First-principles data

Mn2ScF8 (I-42m); PBE+U; unit cell volume: 263.8 Å³; number of atoms in the cell: 22